Cl1 Cr1 Cs1 O3 (space group Pnma, orthorhombic) by r²SCAN → C_V at 50 K 54.0 J/(mol K), C_V at 100 K 79.8 J/(mol K), C_V at 200 K 105.0 J/(mol K), C_V at 298 K 118.8 J/(mol K), C_V at 600 K 137.4 J/(mol K), C_V at 1000 K 144.6 J/(mol K)
K2NaRuO5 (space group P31) by a learned potential, harmonic, at constant volume, without any electrons' part, on a structure that the potential relaxed and DFT didn't → constant-volume heat capacity C_V at 298 K (MLIP, harmonic approximation) 181.8 J/(mol K)
Mn3 S8 Ta2 (space group Pbam, orthorhombic) by r²SCAN → hull distance 67 meV per atom, energy of cohesion 4.81 eV/atom, Fermi-level density of states 0.21 per eV per atom, bare electronic specific heat coefficient γ 6.4 mJ/(mol K²), mass per unit volume 4.92 g/cm³, formation energy per atom including spin-orbit coupling -1.016 eV/atom
Ta10 V1 Zr1 (space group C2/m, monoclinic) by PBEsol+DMFT → Sommerfeld parameter γ 51.47 mJ/(mol K²)
Pd4 Zn3 (space group R-3, rhombohedral) by r²SCAN → hull distance 13 meV per atom, energy of cohesion 3.51 eV/atom, Fermi-level density of states 0.39 per eV per atom, bare electronic specific heat coefficient γ 6.51 mJ/(mol K²), mass per unit volume 10.46 g/cm³
Au5 Ru1 Zn6 (space group Cmmm, orthorhombic) by r²SCAN → hull distance 38 meV per atom, energy of cohesion 2.86 eV/atom, Fermi-level density of states 0.34 per eV per atom, bare electronic specific heat coefficient γ 9.5 mJ/(mol K²), mass per unit volume 13.44 g/cm³, formation energy per atom including spin-orbit coupling -0.186 eV/atom
Li6 O7 V2 (space group P-1, triclinic) by r²SCAN, quasi-harmonic to first order, at constant pressure, with the electrons' part, if any → C_P (r²SCAN, T = 300 K) 279 J/(mol K)
Si7C (space group P-43m) by r²SCAN → hull distance 261 meV per atom, energy of cohesion 4.85 eV/atom, Fermi-level density of states 0.02 per eV per atom, bare electronic specific heat coefficient γ 0.48 mJ/(mol K²), mass per unit volume 2.50 g/cm³
Pt8NiPd (space group P4/m), -0.8% biaxial strain in the (001) plane by PBEsol+DMFT → Sommerfeld parameter γ 48.22 mJ/(mol K²)
Sr2FeScO5 (space group Cmc21) by r²SCAN+U → 50 K vibrational entropy 11.7 J/(mol K), 100 K vibrational entropy 46.8 J/(mol K), 200 K vibrational entropy 126.9 J/(mol K), 298 K vibrational entropy 193.5 J/(mol K), 600 K vibrational entropy 333.9 J/(mol K), 1000 K vibrational entropy 444.6 J/(mol K)
Ga1 Hg1 Ni1 (space group P42/mmc, tetragonal) by PBEsol+DMFT → Sommerfeld parameter γ 2.952 mJ/(mol K²)
amorphous Si0.75H0.2C0.05 (ρ = 2.280 g/cm³) by r²SCAN+rVV10 (remark: a learned potential made the glass; the alloy has partly unmixed) → lattice vibrational entropy at 300 K 2.09 k_B per atom, ZPE 101 meV per atom